{"formula": "RaSbO2I", "sg": "Cmcm", "xc": "r2SCAN+rVV10", "electron effective mass [mₑ]": 0.73}
{"formula": "rhombohedral BiFeO3", "sg": "R3c", "case": "+5.4% shear strain between [0001] and [11-20]", "xc": "r2SCAN+rVV10", "electron effective mass [mₑ]": 3.16}
{"formula": "SrPbAc2O6", "sg": "R3", "xc": "r2SCAN meta-GGA", "electron effective mass [mₑ]": 0.58}
{"formula": "Mn2NiAg2S6", "sg": "No. 12", "xc": "r2SCAN meta-GGA", "electron effective mass [mₑ]": 1.50}
{"formula": "MnS2C2N2", "sg": "No. 12", "xc": "r2SCAN+rVV10", "electron effective mass [mₑ]": 1.90}
{"formula": "C6Cl6", "sg": "No. 14", "case": "(100) in-plane biaxial strain of +0.5%", "xc": "DFT-LDA", "remark": "doubtful", "electron effective mass [mₑ]": 4.57}
{"formula": "ordered TlBr0.5Cl0.5", "sg": "No. 123", "xc": "r2SCAN+rVV10", "electron effective mass [mₑ]": 0.37}
{"formula": "ZrSrO3", "sg": "No. 99", "xc": "r2SCAN meta-GGA", "electron effective mass [mₑ]": 0.63}
{"formula": "In2ScN3", "sg": "No. 44", "xc": "vdW-DF-C09", "electron effective mass [mₑ]": 0.26}
{"formula": "VMg2SbO6", "sg": "No. 146", "xc": "r2SCAN meta-GGA", "electron effective mass [mₑ]": 9.40}
{"formula": "Ba6Ge2O", "sg": "No. 14", "xc": "r2SCAN meta-GGA", "electron effective mass [mₑ]": 0.73}
{"formula": "C8H4As2", "sg": "No. 14", "xc": "TASK", "remark": "doubtful", "electron effective mass [mₑ]": 1.99}
{"formula": "VFrOCl4", "sg": "No. 5", "xc": "r2SCAN+U+rVV10", "electron effective mass [mₑ]": 6.00}
{"formula": "In3AsP2", "sg": "No. 9", "xc": "r2SCAN+rVV10", "electron effective mass [mₑ]": 0.06}
{"formula": "TlMn(BO3)2", "sg": "P-1", "xc": "r2SCAN+U", "electron effective mass [mₑ]": 3.90}
{"formula": "Nb2Mg2O7", "sg": "No. 12", "xc": "r2SCAN+rVV10", "electron effective mass [mₑ]": 1.95}